{"compound": "L21 Pd2TiSn", "method": "revPBE", "magnetic moment per formula unit [μB]": 0.00}
{"compound": "Ti4WIr3", "space_group": "I4/mmm", "method": "r²SCAN", "net magnetic moment [μB per formula unit]": 0.00}
{"compound": "ZnCoFe4O8", "space_group": "F-43m", "method": "r²SCAN+U", "magnetic moment per formula unit [μB]": 17.00}
{"compound": "Hf2AlN MAX phase", "method": "r²SCAN+rVV10", "net moment [μB per formula unit]": 0.00}